Computed values

Fe3Pt6Cu (P2_1/m) / r2SCAN / formation energy -0.28 eV per atom
SrAg2Se2 (P-3m1), holes / HSE06 + spin-orbit coupling / Seebeck coefficient at 900 K (doping 1e+18 per cm³) 691 μV/K / Seebeck coefficient at 900 K (doping 1e+19 per cm³) 493 μV/K / Seebeck coefficient at 900 K (doping 1e+20 per cm³) 302 μV/K / Seebeck coefficient at 900 K (doping 1e+21 per cm³) 139 μV/K
Tm2Te3 (Fddd) / HSE06 / lattice thermal conductivity along a at 300 K by the Boltzmann equation in HSE06 2.04 W/(m K) / lattice thermal conductivity along b at 300 K by the Boltzmann equation in HSE06 2.31 W/(m K) / lattice thermal conductivity along c at 300 K by the Boltzmann equation in HSE06 2.10 W/(m K) / free path beyond which half of the heat is carried at 300 K by the Boltzmann equation in HSE06 68.8 nm / mean lattice thermal conductivity with one isotope of each element at 300 K by the Boltzmann equation in HSE06 2.16 W/(m K) / share of the heat-carrying phonons' scattering that is by four-phonon collisions at 300 K by the Boltzmann equation in HSE06 5.4 %
RbCd(NO2)3 (R3) / r2SCAN / formation energy -0.71 eV per atom